Calculated properties

At the r2SCAN meta-GGA level, Mn2FeAs2 (space group Ibam) shows a convex hull distance ΔE$_{hull}$ of 44 meV per atom, a cohesive energy (E$_{coh}$) of 3.69 eV atom⁻¹, a N(E$_{F}$) of 0.21 per eV per atom, a γ$_{bare}$ of 2.50 mJ/(mol K²) and a ρ of 6.14 g cm⁻³.
According to r2SCAN meta-GGA, CoMgP (space group No. 62) has a convex hull distance ΔE$_{hull}$ of 53 meV per atom, a cohesive energy (E$_{coh}$) of 3.84 eV atom⁻¹, a N(E$_{F}$) of 0.42 per eV per atom, a γ$_{bare}$ of 2.97 mJ/(mol K²) and a ρ of 4.87 g cm⁻³.
At the r2SCAN meta-GGA level, Bi$_{2}$NiZr$_{4}$ (space group No. 140) shows a convex hull distance ΔE$_{hull}$ of 57 meV per atom, a cohesive energy (E$_{coh}$) of 5.00 eV atom⁻¹, a N(E$_{F}$) of 0.84 per eV per atom, a γ$_{bare}$ of 13.86 mJ/(mol K²), a ρ of 8.64 g cm⁻³ and a spin-orbit-corrected formation energy per atom of -0.410 eV atom⁻¹.
At the r2SCAN+rVV10, harmonic, at constant volume level, Ca$_{3}$N (space group No. 167) shows a lattice specific heat at 298 K in the harmonic approximation (r2SCAN) of 89.6 J/(mol K).
At the r2SCAN meta-GGA level, Ga$_{5}$ScCa$_{4}$ (space group No. 123) shows a convex hull distance ΔE$_{hull}$ of 55 meV per atom, a cohesive energy (E$_{coh}$) of 3.16 eV atom⁻¹, a N(E$_{F}$) of 0.42 per eV per atom, a γ$_{bare}$ of 9.9 mJ/(mol K²) and a ρ of 4.00 g cm⁻³.
At the r2SCAN meta-GGA level, AuLaH (space group No. 129) shows a convex hull distance ΔE$_{hull}$ of 0.0 meV per atom, a cohesive energy (E$_{coh}$) of 4.04 eV atom⁻¹, a N(E$_{F}$) of 0.50 per eV per atom, a γ$_{bare}$ of 3.54 mJ/(mol K²), a ρ of 9.61 g cm⁻³ and a spin-orbit-corrected formation energy per atom of -0.810 eV atom⁻¹.
According to r2SCAN meta-GGA, Mg$_{3}$Sc$_{4}$Th (space group No. 123) has a convex hull distance ΔE$_{hull}$ of 2 meV per atom, a cohesive energy (E$_{coh}$) of 3.43 eV atom⁻¹, a N(E$_{F}$) of 1.01 per eV per atom, a γ$_{bare}$ of 19.04 mJ/(mol K²), a ρ of 4.10 g cm⁻³ and a spin-orbit-corrected formation energy per atom of -0.033 eV atom⁻¹.
According to PBEsol+DMFT, MoW$_{3}$N$_{4}$ (space group No. 42) has a Sommerfeld coefficient of 9.728 mJ/(mol K²).
At the PBEsol+DMFT level, Cr$_{4}$W (space group No. 87) shows a Sommerfeld coefficient of 9.455 mJ/(mol K²).
At the a learned potential, harmonic, on a structure that the potential relaxed and DFT didn't level, CaSrO$_{3}$ (space group No. 129) shows an edge ratio ν$_{high}$/ν$_{low}$ of the lowest-lying vibrational band gap predicted by an ML potential (1 for a gapless spectrum) of 1.76, a vibrational zero-point energy calculated with a machine learning force field of 53.6 meV per atom and a MLIP vibrational entropy S$_{vib}$ at 298 K of 118.0 J/(mol K).
At the PBEsol+DMFT level, Ni3N (space group P6322) shows a Sommerfeld coefficient of 7.988 mJ/(mol K²).
At the r2SCAN meta-GGA level, BaZnGa2Si (space group Imm2) shows a convex hull distance ΔE$_{hull}$ of 28 meV per atom, a cohesive energy (E$_{coh}$) of 3.17 eV atom⁻¹, a N(E$_{F}$) of 0.20 per eV per atom, a γ$_{bare}$ of 2.35 mJ/(mol K²) and a ρ of 5.74 g cm⁻³.
At the r2SCAN meta-GGA level, Pd2PtZn (space group P4/mmm) shows a convex hull distance ΔE$_{hull}$ of 44 meV per atom, a cohesive energy (E$_{coh}$) of 4.17 eV atom⁻¹, a N(E$_{F}$) of 1.01 per eV per atom, a γ$_{bare}$ of 9.56 mJ/(mol K²), a ρ of 13.46 g cm⁻³ and a spin-orbit-corrected formation energy per atom of -0.326 eV atom⁻¹.
At the r2SCAN+rVV10 level, AgGe$_{2}$Te$_{4}$ (space group No. 111) shows a convex hull distance ΔE$_{hull}$ of 81 meV per atom, a cohesive energy (E$_{coh}$) of 3.02 eV atom⁻¹, a N(E$_{F}$) of 0.42 per eV per atom, a γ$_{bare}$ of 6.86 mJ/(mol K²), a ρ of 5.74 g cm⁻³ and a spin-orbit-corrected formation energy per atom of 0.027 eV atom⁻¹.
At the r2SCAN meta-GGA level, rutile-type ZrO$_{2}$ (space group No. 136) shows a mean coefficient of linear thermal expansion at T = 300 K of 3.026 10⁻⁶/K, a Grüneisen constant γ at 300 K of 0.767, a constant-pressure heat capacity (Cp) at 300 K of 57.93 J/(mol K) and an entropy at 298.15 K of 55.92 J/(mol K). In experiments on ZrO2 (baddeleyite, P21/c), the heat capacity is 56.1 J/(mol K) (298 K). In experiments on ZrO2 (monoclinic, P21/c), the linear thermal expansion coefficient is 7.7 10⁻⁶/K. In experiments on ZrO2 (phase not stated), the standard entropy is 12.03 cal/(mol K) (298 K).
According to r2SCAN+U+rVV10, Co(NO$_{3}$)$_{2}$·2H$_{2}$O (space group No. 14) has a phonon contribution to the entropy (T = 50 K) of 16 J/(mol K), a phonon contribution to the entropy (T = 100 K) of 64 J/(mol K), a phonon contribution to the entropy (T = 200 K) of 156 J/(mol K), a phonon contribution to the entropy (T = 298 K) of 230 J/(mol K), a phonon contribution to the entropy (T = 600 K) of 400 J/(mol K) and a phonon contribution to the entropy (T = 1000 K) of 554 J/(mol K).
At the r2SCAN+rVV10 level, La$_{6}$Sb$_{3}$Te$_{2}$Se (space group No. 12) shows a convex hull distance ΔE$_{hull}$ of 14 meV per atom, a cohesive energy (E$_{coh}$) of 5.23 eV atom⁻¹, a N(E$_{F}$) of 0.41 per eV per atom, a γ$_{bare}$ of 11.6 mJ/(mol K²), a ρ of 6.36 g cm⁻³ and a spin-orbit-corrected formation energy per atom of -1.776 eV atom⁻¹.
According to PBEsol+DMFT, NiRuSi (space group No. 62) has a Sommerfeld coefficient of 5.619 mJ/(mol K²).
At the r2SCAN meta-GGA level, AmBi$_{2}$O$_{4}$At (space group No. 123) shows a convex hull distance ΔE$_{hull}$ of 0.0 meV per atom, a N(E$_{F}$) of 0.03 per eV per atom, a γ$_{bare}$ of 0.56 mJ/(mol K²), a ρ of 9.93 g cm⁻³ and a spin-orbit-corrected formation energy per atom of -1.736 eV atom⁻¹.
According to r2SCAN meta-GGA, Al$_{7}$Au$_{3}$Tm (space group No. 167) (remark: 4f levels left out) has a convex hull distance ΔE$_{hull}$ of 0.0 meV per atom, a N(E$_{F}$) of 0.18 per eV per atom, a γ$_{bare}$ of 4.6 mJ/(mol K²), a ρ of 8.10 g cm⁻³ and a spin-orbit-corrected formation energy per atom of -0.551 eV atom⁻¹.
At the PBEsol, quasi-harmonic to first order, at constant pressure, with the electrons' part, if any level, zinc blende MgTe shows a PBEsol specific heat at constant pressure at 300 K of 47.0 J/(mol K).
According to r2SCAN meta-GGA, Hf$_{4}$GeC$_{3}$ (space group No. 194) has a convex hull distance ΔE$_{hull}$ of 0.0 meV per atom, a cohesive energy (E$_{coh}$) of 7.53 eV atom⁻¹, a N(E$_{F}$) of 0.23 per eV per atom, a γ$_{bare}$ of 4.32 mJ/(mol K²), a ρ of 12.04 g cm⁻³ and a spin-orbit-corrected formation energy per atom of -1.013 eV atom⁻¹.
According to r2SCAN meta-GGA, GaInSr$_{2}$S$_{5}$ (space group No. 36) has a constant-volume heat capacity (Cv, 50 K) of 64.8 J/(mol K), a constant-volume heat capacity (Cv, 100 K) of 133.2 J/(mol K), a constant-volume heat capacity (Cv, 200 K) of 190.8 J/(mol K), a constant-volume heat capacity (Cv, 298 K) of 207.9 J/(mol K), a constant-volume heat capacity (Cv, 600 K) of 220.5 J/(mol K) and a constant-volume heat capacity (Cv, 1000 K) of 223.2 J/(mol K).
At the r2SCAN meta-GGA level, Ga$_{3}$PdSr (space group No. 63) shows a convex hull distance ΔE$_{hull}$ of 0.0 meV per atom, a cohesive energy (E$_{coh}$) of 3.54 eV atom⁻¹, a N(E$_{F}$) of 0.27 per eV per atom, a γ$_{bare}$ of 3.15 mJ/(mol K²) and a ρ of 6.65 g cm⁻³.